Calculated properties

- TmAl3C3 (P63/mmc): DFT (r2SCAN) unit cell volume 170.9 Å³, number of formula units Z 2
- K6Li5TlBa5Zn6GeF36 (Cm): DFT (r2SCAN) unit cell volume 1621 Å³, number of atoms in the cell 120, volume per atom 13.51 Å³
- Na3LuBr6 (P21/c): DFT-PBE unit cell volume (Z = 2) 608.0 Å³, volume per atom 30.40 Å³
- PtNiSi4 (R-3m): DFT-PBEsol unit-cell volume (hexagonal axes, 18 atoms) 262.3 Å³
- Sc2ZrGa (Pmmm): PET-OMat-S (machine-learned potential) cell volume V 84.67 Å³, number of atoms in the cell 4
- WCSi (I4mm): AM05 conventional cell volume 69.90 Å³, number of atoms in the cell 6
- Ba3Ga2Ge2 (Immm): hybrid DFT (HSE06) unit cell volume (14 atoms) 439.6 Å³, volume per atom 31.40 Å³
- ThCr2Si2-type BaRh2As2: DFT (LDA) unit cell volume 203.8 Å³, number of formula units Z 2, volume per atom 20.38 Å³
- Be2(BO3)(OH)·H2O (P1): r2SCAN+rVV10 unit-cell volume 88.88 Å³, number of formula units Z 1, volume per atom 8.080 Å³
- DyMg2Cr3S8 (R-3m): r2SCAN+rVV10 unit cell volume (hexagonal axes, Z = 3) 840.0 Å³
- Ta8CN7 (Pm): DFT-PBEsol conventional cell volume 204.9 Å³, number of atoms in the cell 16
- Bi3SbSe3 (P21/m): r2SCAN+rVV10 unit-cell volume 447.9 Å³, number of formula units Z 2